Compound  Space group  Method  Remark  Result
NaPbCoH6  F-43m, No. 216  GGA-PBEsol  -  ν (Hill average) 0.358; polycrystalline longitudinal sound velocity 3.415 km s⁻¹; transverse elastic wave velocity in the polycrystal 1.608 km s⁻¹; elastic Debye temperature θD 248.9 K
Ni3AuO  Pm-3m, No. 221  WC  -  ν (Hill average) 0.384; polycrystalline longitudinal sound velocity 4.916 km s⁻¹; transverse elastic wave velocity in the polycrystal 2.136 km s⁻¹; elastic Debye temperature θD 321.5 K
Pt2CuZn  Pmm2, No. 25  GGA-PBEsol  -  ν (Hill average) 0.381; polycrystalline longitudinal sound velocity 4.235 km s⁻¹; transverse elastic wave velocity in the polycrystal 1.856 km s⁻¹; elastic Debye temperature θD 260.4 K
Ta6IrRh  Pm-3, No. 200  HSE  -  ν (Hill average) 0.274; polycrystalline longitudinal sound velocity 5.056 km s⁻¹; transverse elastic wave velocity in the polycrystal 2.821 km s⁻¹; elastic Debye temperature θD 364.4 K
SiGeO4  Cmmm, No. 65  GGA-PBEsol  doubtful: two programs disagree under PBEsol  ν (Hill average) 0.238; polycrystalline longitudinal sound velocity 9.580 km s⁻¹
Ru7Co  Fm-3m, No. 225  GGA-PBEsol  -  ν (Hill average) 0.244; polycrystalline longitudinal sound velocity 7.045 km s⁻¹; transverse elastic wave velocity in the polycrystal 4.097 km s⁻¹; elastic Debye temperature θD 575.5 K
TiMoSi2  Pmm2, No. 25  GGA-PBEsol  -  ν (Hill average) 0.300; polycrystalline longitudinal sound velocity 6.999 km s⁻¹; transverse elastic wave velocity in the polycrystal 3.740 km s⁻¹; elastic Debye temperature θD 512.7 K
HfIr7  Fm-3m, No. 225  r²SCAN  -  ν (Hill average) 0.255; polycrystalline longitudinal sound velocity 5.309 km s⁻¹; transverse elastic wave velocity in the polycrystal 3.043 km s⁻¹; elastic Debye temperature θD 410.1 K
SrCu5  F-43m, No. 216  GGA-PBEsol  -  ν (Hill average) 0.409; polycrystalline longitudinal sound velocity 3.959 km s⁻¹; transverse elastic wave velocity in the polycrystal 1.555 km s⁻¹; elastic Debye temperature θD 213.3 K
Pt2IrAg  Pmmm, No. 47  GGA-PBEsol  -  ν (Hill average) 0.348; polycrystalline longitudinal sound velocity 4.378 km s⁻¹; transverse elastic wave velocity in the polycrystal 2.116 km s⁻¹; elastic Debye temperature θD 286.5 K